Computed values

Ba2BiI (space group R-3m) was studied in r2SCAN meta-GGA, where its conventional cell volume (hexagonal axes, 12 atoms) equals 569.6 Å³. Sc4Bi3Se (space group Cmmm) was studied in r²SCAN+rVV10, where its cell volume V (16 atoms) equals 401.9 Å³ and its volume per atom equals 25.12 Å³. CaVO2H (space group P4/mmm) was studied in r²SCAN+rVV10 (remark: not the ground state; doubtful), where its cell volume V (Z = 1) equals 50.74 Å³. Within r2SCAN meta-GGA, PbCoZrLi (space group P4/nmm) is found to have a conventional cell volume of 135.2 Å³ and a number of atoms in the cell of 8. Within DFT (PBE), CdZnTe2 (space group P3m1) is found to have a volume of the unit cell of 393.8 Å³ and a number of formula units Z of 3. Within r2SCAN meta-GGA, Ti2Ba3O7 (space group Fmm2) is found to have a unit cell volume (Z = 4) of 691.7 Å³ and a volume per atom of 14.41 Å³. Ga2SeS (space group Pmn21) was studied in r2SCAN meta-GGA, where its volume of the unit cell equals 195.4 Å³ and its number of formula units Z equals 2. Ga6InN7 (space group R3m) was studied in PET-OMAD-S (machine-learned potential), where its unit cell volume (hexagonal axes) equals 501.7 Å³, its number of formula units Z equals 3 and its volume per atom equals 11.95 Å³. Ta2TiS2Se4 (space group P3m1) was studied in rev-vdW-DF2, where its unit cell volume equals 194.6 Å³ and its number of formula units Z equals 1. Bi2Hg3P4 (space group Pm) was studied in r²SCAN+rVV10, where its unit-cell volume equals 229.6 Å³, its number of formula units Z equals 1 and its volume per atom equals 25.51 Å³. Within DFT (PBEsol), Cu2AgIr (space group P2/m) is found to have a conventional cell volume of 53.94 Å³ and a number of formula units Z of 1. Ge2SnC2 (space group Imm2) was studied in r²SCAN+rVV10, where its unit cell volume equals 327.9 Å³ and its number of atoms in the cell equals 20. FeCeI6 (space group P-31m) was studied in r²SCAN+U+rVV10, where its unit cell volume equals 318.0 Å³, its number of formula units Z equals 1 and its volume per atom equals 39.75 Å³. CoFe2 (space group Cmcm) was studied in PET-OMat-S (machine-learned potential), where its cell volume V equals 137.8 Å³ and its number of formula units Z equals 4. GeCl2 (space group Pnma) was studied in PET-MAD-S 1.6+D3(BJ) (machine-learned potential), where its unit cell volume (Z = 4) equals 354.9 Å³. Within rev-vdW-DF2, NbN (space group Fm-3m) is found to have a cell volume V of 85.44 Å³ and a number of atoms in the cell of 8. α-TaO5P was studied in r²SCAN+rVV10, where its unit cell volume (Z = 2) equals 162.7 Å³. Zn4LaCd (space group P4/mmm) was studied in OFR2, where its unit cell volume equals 111.3 Å³, its number of atoms in the cell equals 6 and its volume per atom equals 18.55 Å³. Within rev-vdW-DF2, PbGe2C (space group P3m1) is found to have a cell volume V of 80.50 Å³ and a number of formula units Z of 1. AlGa2InS6 (space group R3) was studied in MACE-MPA-0 (machine-learned potential), where its unit cell volume (hexagonal axes) equals 581.6 Å³ and its number of formula units Z equals 3. Within HSE06 hybrid DFT, BaSr2Ge3O9 (space group P-1) is found to have a unit cell volume of 468.9 Å³ and a number of atoms in the cell of 30. Within r2SCAN meta-GGA, TiMo2Hf2O10 (space group R3m) is found to have a unit cell volume (hexagonal axes) of 454.8 Å³ and a number of atoms in the cell of 45. Within DFT (PBEsol), Sn4LiKBr10 (space group I422) is found to have a cell volume of 924.2 Å³, a number of formula units Z of 2 and a volume per atom of 28.88 Å³. VPd2O4 (space group P42/mbc) was studied in PBE+U, where its volume of the conventional unit cell equals 423.1 Å³ and its number of atoms in the cell equals 28.